First-principles data

At the r2SCAN level, the (30-31) surface plane of InMgSc in #189 shows a surface formation energy of 1.16 J/m². At the SevenNet-l3i5 (machine-learned potential) level, the As_O defect (4-fold site) in güggenite (Cu2MgO3) (1 in 24) shows a substitution energy E_sub of 4.76 eV. According to HSE06, KCu2NbSe4 in Ama2 has a computed VBM–CBM gap of 2.21 eV. According to HSE06, Ca3InO7Sb in #107 has a V/N of 13.8 Å3/atom. According to r2SCAN, half-Heusler BiCuMg has a phonon energy ħω below which 50% of the resistivity ρ(77 K) arises of 9.1 meV. According to MACE-MPA-0 (machine-learned potential), CrMo2N4Ti in #156 has a Voigt–Reuss–Hill shear modulus of 159.1 GPa, an E_VRH of 414.5 GPa, a C11 of 538.9 GPa, a C12 of 225.1 GPa, a C13 of 247.7 GPa and a C33 of 652.2 GPa. According to r2SCAN+rVV10, CaSn3Te4 in #65 has an elastic stiffness constant C11 of 82.7 GPa, an elastic stiffness constant C12 of 6.9 GPa, an elastic stiffness constant C13 of 47.3 GPa, an elastic stiffness constant C22 of 122 GPa, an elastic stiffness constant C23 of 6.9 GPa and an elastic stiffness constant C33 of 80.8 GPa. At the r2SCAN level, Ca3Ag8Zn in R3m shows a computed VBM–CBM gap of 0.00 eV.